At the HSE06 with spin–orbit coupling level, holes in the valence band of SrZnF$_4$ (I4$_1$/a) (remark: The holes are so heavy that they may hop rather than move in bands, which the calculation assumes) shows a Seebeck coefficient (1e+18 cm⁻³ doping, 300 K) of 689 μV K⁻¹, a Seebeck coefficient (1e+19 cm⁻³ doping, 300 K) of 491 μV K⁻¹, a Seebeck coefficient (1e+20 cm⁻³ doping, 300 K) of 298 μV K⁻¹ and a Seebeck coefficient (1e+21 cm⁻³ doping, 300 K) of 135 μV K⁻¹.
At the DFT-PBEsol level, Fe3Ag5CoNi (Pm) shows an E$_{form}$ of 0.4 eV atom⁻¹.
According to DFT (LDA), sursassite (Mn$_2$Al$_3$Si$_3$O$_{11}$(OH)$_3$) has an elastic tensor component C$_{33}$ of 301 GPa, an elastic tensor component C$_{44}$ of 66.8 GPa and an elastic tensor component C$_{66}$ of 91.6 GPa.
According to r2SCAN+rVV10, CoMnSe$_4$ (P2/m) has a worst-axis ρ$_{0λ}$ of 34.0 ×10⁻¹⁶ Ω m² and a degree of transport spin polarisation of 32 %.